DFT results

Within r²SCAN, HfZr3O8 [P1] is found to have an energy above hull of 18 meV/atom, a cohesive energy of 7.59 eV/atom, a density of 7.09 g/cm³ and a formation energy with spin-orbit coupling of -3.738 eV/atom.

KTb(SeO4)2 [P-3] was studied in r²SCAN (remark: 4f levels left out), where its energy above hull equals 0.0 meV/atom and its density equals 3.94 g/cm³.